HgMg2S2Te in P3m1 | r²SCAN | cell volume V: 322.9 Å³ | number of atoms in the cell: 12 | volume per atom: 26.91 Å³
Sr2Mg2P3 in C2/m | r²SCAN+rVV10 | cell volume V (Z = 4): 667.0 Å³ | volume per atom: 23.82 Å³